First-principles data

Task: estimate the r2SCAN meta-GGA result for Na2KPOS3 (Cm).
Answer: conventional cell volume 351.5 Å³ and number of formula units Z 2

Task: estimate the r2SCAN+rVV10 result for YAgRbCl6 (C2).
Answer: conventional cell volume 562.0 Å³ and number of formula units Z 2

Task: estimate the DFT (PBEsol) result for WHfK2O6 (Fm-3m).
Answer: conventional cell volume 514.6 Å³ and number of atoms in the cell 40

Task: estimate the DFT (PBEsol) result for Co3MoSiGe3 (P1).
Answer: conventional cell volume (Z = 1) 101.6 Å³ and volume per atom 12.70 Å³